Simulation summary

r2SCANh run on hexagonal CaNaP [P-62m] finished: theoretical minimum direct energy gap = 2.24 eV, calculated density = 2.30 g cm⁻³
PBEsol with the coupling to phonons run on hexagonal PdSrC3 [P6/mmm] finished: linear specific heat coefficient = 7.18 mJ/(mol K²)